DFT results

With DFT (PBEsol), we obtain for molybdenum diselenide (MoSe$_2$) (Pnnm) a cell volume V of 112.0 Å³ and a number of atoms in the cell of 6. Calculations on Ba$_4$Cu$_3$O$_9$Ti (Pm-3n) with r²SCAN+U yield a cell volume V of 491.6 Å³ and a number of formula units Z of 2. With r2SCAN meta-GGA, we obtain for L12 Pt3Sn (Pm-3m) a cell volume V of 65.28 Å³, a number of formula units Z of 1 and a volume per atom of 16.32 Å³. With LAK, we obtain for ordered Mg$_{0.5}$Cd$_{0.5}$Te (P-4m2) a cell volume V (4 atoms) of 143.9 Å³.